formula & symmetry & theory & result \\
\hline
CoSc$_2$RhTe$_2$ & P-4m2 & r2SCAN & unit cell volume (Z = 1) 116.6 Å³ \\
Na$_2$CdSnS$_4$ & C2 & vdW-DF3-opt2 & unit cell volume 422.9 Å³; number of formula units Z 2; volume per atom 26.43 Å³ \\
MoCoPt$_2$ & P4/mmm & EAM (force field) & unit cell volume 56.80 Å³; number of formula units Z 1 \\
C$_{14}$H$_{10}$CoN$_6$O$_4$ & Cc & r2SCAN+rVV10 & cell volume V 1504 Å³; number of formula units Z 4; volume per atom 10.74 Å³ \\
IrAl$_2$ & Fm-3m & CHGNet 0.3.0 (machine-learned potential) & unit-cell volume 207.0 Å³; number of formula units Z 4 \\
Ge5SiN8 & Pm & MACE-MPA-0 (machine-learned potential) & volume of the conventional unit cell 172.2 Å³; number of formula units Z 1; volume per atom 12.30 Å³ \\
YInCO & P6$_3$mc & SevenNet-l3i5 (machine-learned potential) & cell volume (8 atoms) 126.9 Å³ \\
SrSiAs2 & I-42d & HSE06+D3 & unit cell volume (16 atoms) 381.6 Å³ \\